DFT results

r2SCAN+U gives CuZnV2O6 [P1] a largest atomic moment of 0.79 μB and a magnetisation of 0.12 T. r2SCAN+rVV10 predicts that a vertical MoTe2/GeSe heterostructure of monolayers has a binding energy of 20.21 meV/Å², a spacing of 3.524 Å and an interface dipole of -0.084 eV. r2SCAN+rVV10 gives K3CuS2 [R-3c, rhombohedral] a rms displacement along one axis at 298 K (K) of 0.161 Å, a rms displacement along one axis at 298 K (Cu) of 0.143 Å and a rms displacement along one axis at 298 K (S) of 0.149 Å. HSE06 gives Si 2p3/2 core electrons in La10Si8O3 [P6/mmm, hexagonal] a binding energy from the Fermi level of 98.69 eV. r2SCAN gives Cr2TiSe4 [C2/m, monoclinic] a formation energy of -1.01 eV/atom. HSE06 gives amorphous Ge28Sb17S55 (remark: a learned potential made the glass) a calculated gap without tail states of 2.264 eV. PBEsol gives dimanganese phosphide [P4/nmm, tetragonal] (remark: not the ground state) a bulk modulus of 179 GPa. HSE06 predicts that the O_i defect in alpha-aluminum arsenate has a transition level above valence band (+1/0) of 1.65 eV, a transition level below conduction band (+1/0) of 4.64 eV, a transition level above valence band (0/-1) of 3.70 eV, a transition level below conduction band (0/-1) of 2.58 eV, a transition level above valence band (-1/-2) of 4.15 eV and a transition level below conduction band (-1/-2) of 2.13 eV.